DFT results

When monolayer magnesium iodide stacked on monolayer MoSTe is calculated with HSE06 with r2SCAN's spin-orbit shift, the calculated band gap of MoSTe is 1.49 eV and the calculated band gap of MgI₂ is 4.25 eV.
We ran HSE06 with r2SCAN's spin-orbit shift on monolayer lead iodide stacked on monolayer palladium disulfide and found that its calculated band gap of PdS₂ is 2.21 eV and its calculated band gap of PbI₂ is 2.54 eV.
We ran HSE06 with r2SCAN's spin-orbit shift on monolayer platinum ditelluride stacked on monolayer germanium monosulfide and found that its calculated band gap of GeS is 2.38 eV and its calculated band gap of PtTe₂ is 0.646 eV.
We ran HSE06 with r2SCAN's spin-orbit shift on monolayer PtSeTe stacked on monolayer indium monoselenide and found that its calculated band gap of InSe is 2.39 eV and its calculated band gap of PtSeTe is 1.13 eV.
We ran HSE06 with r2SCAN's spin-orbit shift on monolayer PtSTe stacked on monolayer hafnium disulfide (remark: unreliable, as it has next to no gap) and found that its calculated band gap of HfS₂ is 2.01 eV and its calculated band gap of PtSTe is 1.23 eV.
We ran HSE06 with r2SCAN's spin-orbit shift on monolayer gallium(II) sulfide stacked on monolayer antimony triiodide and found that its calculated band gap of SbI₃ is 2.42 eV and its calculated band gap of GaS is 3.30 eV.
When monolayer magnesium hydroxide stacked on monolayer W₀.₂₅Mo₀.₇₅Se₂ is calculated with HSE06 with r2SCAN's spin-orbit shift, the calculated band gap of W0.25Mo0.75Se2 is 1.78 eV and the calculated band gap of Mg(OH)₂ is 4.69 eV.
When arsenene on InSe is calculated with HSE06 with r2SCAN's spin-orbit shift, the calculated band gap of InSe is 2.388 eV and the calculated band gap of arsenene is 2.117 eV.
When monolayer boron nitride stacked on monolayer arsenene is calculated with HSE06 with r2SCAN's spin-orbit shift, the calculated band gap of arsenene is 2.12 eV and the calculated band gap of BN is 5.65 eV.
We ran HSE06 with r2SCAN's spin-orbit shift on monolayer WSSe stacked on monolayer W₀.₇₅Mo₀.₂₅S₂ and found that its calculated band gap of W0.75Mo0.25S2 is 2.048 eV and its calculated band gap of WSSe is 1.904 eV.
When monolayer tungsten diselenide stacked on monolayer BiITe is calculated with HSE06 with r2SCAN's spin-orbit shift, the calculated band gap of BiITe is 1.17 eV and the calculated band gap of WSe₂ is 1.72 eV.